Computed values

Task: estimate the r²SCAN result for Sc₂PdGe₃ (space group No. 8).
Answer: compression modulus 100 GPa

Q: What does r²SCAN give for K₂MgSnO₄ (space group No. 82)?
A: The compression modulus is 51 GPa.

Q: What does r²SCAN give for Cd₆SnO₈ (space group No. 225)?
A: The compression modulus is 132 GPa.

Task: estimate the r²SCAN result for Mg₄NiCu (space group No. 180).
Answer: compression modulus 66 GPa